Calculated properties

| Compound | Space group | Method | Result |
|---|---|---|---|
| Y$_6$Ag$_2$In | Immm | r²SCAN | theoretical band gap 0.00 eV |
| Ba(BrO$_3$)$_2$ | Fdd2 | r2SCANh | magnetic moment 0.00 μB per atom |
| RhIrPt | P3m1 | r²SCAN | colour CIELAB (L*) 91; colour CIELAB (a*) 0.00; colour CIELAB (b*) 2; colour CIELAB (C*) 2 |
| PdPt$_2$Au$_8$ | C2/m | r²SCAN | formation energy -0.02 eV per atom |